Computed values

TlCrAsO6 [C2] was studied in DFT (r2SCAN), where its heat of formation equals -1.46 eV/atom.
BaPd2Si [Pnma] was studied in DFT (r2SCAN), where its Re(ε) at 633 nm equals -2.5 and its imaginary part of the dielectric function at 633 nm equals 15.
Within r²SCAN+rVV10, Br6NdPbTl [P-31c, No. 163] is found to have a density of states effective mass for electrons of 5.2 m0, an effective density of states in the conduction band at 300 K of 3e+20 cm^-3, an energy separation between the two lowest conduction bands of 0.00 eV, a m_h* of 1.0 m0, a m*_DOS,h of 0.96 m0 and an effective density of states at the valence band edge at 300 K of 2.4e+19 cm^-3.
Te2Ti6V [P-62m, No. 189] was studied in DFT (r2SCAN), where its Re(ε) at 633 nm equals 0.53 and its imaginary part of the dielectric function at 633 nm equals 22.
Within DFT (r2SCAN), the (F_O + v_Si) complex in zirconium orthosilicate (ZrSiO4) [I41/amd, No. 141] (remark: F_O–v_Si can rearrange into a lower defect) is found to have a lowest energy found relative to the nearest-neighbour configuration for defects 3.32 Å apart in charge state -3 of 2.21 eV, a lowest energy found relative to the nearest-neighbour configuration for defects 3.56 Å apart in charge state -3 of 2.27 eV, a lowest energy found relative to the nearest-neighbour configuration for defects 4.01 Å apart in charge state -3 of 1.68 eV and a lowest energy found relative to the nearest-neighbour configuration for defects 4.36 Å apart in charge state -3 of 2.36 eV.
Li5ReN4 [Pmmn] (at 600 K) was studied in DFT (r2SCAN), where its median mean free path of heat-carrying phonons equals 21 nm, its median velocity of the phonons responsible for heat conduction equals 3.1 km/s and its thermal-conductivity-weighted median phonon lifetime equals 6.3 ps.
Mn8Nb3Ti [Cm, No. 8] was studied in DFT (r2SCAN), where its 46 component of the elastic stiffness tensor in Voigt notation equals -1.3 GPa.
Within DFT (r2SCAN), the (011) surface of wolframite-type ScNbO4 [P2/c] (ending in O over Sc) is found to have a surface energy per unit area of 1.29 J m⁻².
Cd5PbTe6 [R3, No. 146] was studied in DFT (r2SCAN), where its minimum optical phonon frequency ω_min at the Γ point (imaginary modes negative) equals 24.96 1/cm.
F4PdRb [C2/c, No. 15] was studied in DFT (r2SCAN), where its convex hull distance ΔE_hull equals 35 meV per atom, its cohesive energy equals 3.47 eV/atom and its mass density equals 4.64 g cm⁻³.
Within DFT (r2SCAN), Pa5PuN6 [C2/m] is found to have a saturation magnetization of 0.30 T and a spin polarization P at the Fermi energy of 8 %.
Within DFT (r2SCAN), V3IrGeSi3 [R3] is found to have a minimum optical phonon frequency ω_min at the Γ point (imaginary modes negative) of 125.0 1/cm.
The (001) surface plane of Bi25MnPbS3Se18Th [P1, No. 1] was studied in r²SCAN+rVV10, where its surface energy per unit area equals 0.19 J m⁻².
LaCuON [P4/nmm] was studied in DFT (r2SCAN), where its principal component of the electric field gradient at the lanthanum site equals -3.17 ×10²¹ V/m², its La-site field-gradient asymmetry parameter equals 0.00, its magnitude of the La quadrupole coupling constant equals 15.8 MHz, its max. NQR freq. (La) equals 3.38 MHz, its principal component of the electric field gradient at the copper site equals 3.12 ×10²¹ V/m² and its Cu-site field-gradient asymmetry parameter equals 0.00.
Within PBEsol + SOC, IrRhScSi2 [I-4m2, No. 119] is found to have an electron-phonon coupling strength of 0.32, a Σλ_ν/λ for the three lowest phonon branches (ν = 1–3) of 32 %, a T_c of 0.00 K, a superconducting Tc from anisotropic theory of 0.00 K, a phonon-enhanced Sommerfeld coefficient of 6.7 mJ/(K² mol of formula units) and a Fermi-level density of states g(E_F) summed over spin of 0.43 per eV per atom.
Cl_O in Al5Bi3O12 [Ia-3d, No. 230] was studied in hybrid DFT (HSE06) (remark: further charges may be stable), where its (+/-) transition level above the valence band equals 3.50 eV and its (+/-) transition level below the conduction band equals 0.86 eV.
Within DFT (r2SCAN), the (110) surface of BeGeN2 [Pna21] (remark: may be polar) is found to have a surface energy per unit area of 2.24 J m⁻².
Within hybrid DFT (HSE06), the (001) surface plane of lanthanum vanadate (LaVO4) [I41/a, No. 88] (5.9 Å thin film) is found to have an E_vac − E_CBM of 2.84 eV.
Al3Co2Rh [P4/mmm, No. 123] was studied in DFT (r2SCAN), where its 400–700 nm absorption cross section per volume of a sphere in water in the small-particle limit equals 19 μm²/μm³ and its 700–1350 nm absorption cross section per volume of a sphere in water in the small-particle limit equals 6.9 μm²/μm³.
Au2Ca8Pd [Cm, No. 8] was studied in DFT (r2SCAN), where its principal component of the electric field gradient at the palladium site equals 2.32 ×10²¹ V/m², its Pd-site field-gradient asymmetry parameter equals 0.40, its magnitude of the Pd quadrupole coupling constant equals 37.0 MHz and its max. NQR freq. (Pd) equals 10.8 MHz.
Within CHGNet 0.3.0+D3(BJ) (machine-learned potential), Ga3In3P4Sb2 [Cm, No. 8] (+1.6% equibiaxial strain in (001)) is found to have an elastic strain energy of 1.252 meV per atom and a mean biaxial stress (tension positive) of 0.449 GPa.
Within PET-OMAD-S (machine-learned potential), Pb3S4Zn [R-3m, No. 166] is found to have a heat of formation of -0.51 eV/atom.
CaNaP2Pt2 [Pmc21, No. 26] was studied in DFT (r2SCAN), where its ⟨V_Bader⟩(Na) equals 9.0 Å3, its ⟨V_Bader⟩(Ca) equals 13.2 Å3, its ⟨V_Bader⟩(Pt) equals 25.9 Å3 and its ⟨V_Bader⟩(P) equals 21.8 Å3.
NbRu2Ti [P4/mmm, No. 123] was studied in PET-OMAD-S (machine-learned potential) (remark: without LO-TO splitting), where its maximum zone-center phonon frequency (no LO-TO splitting) equals 253 1/cm.